monoclinic InSc2BN4 (010) [Cm, No. 8], film thickness 8.6 Å by HSEsol (remark: doubtful: the cells may differ in a second way, such as a distortion that only some of them made, so their differences needn't come from the stated change) => surface electron affinity χ 2.3 eV
orthorhombic WMoS4 [Pmma, No. 51], nanosheet, 4-layer stack by optB88-vdW => surface electron affinity χ 4.5 eV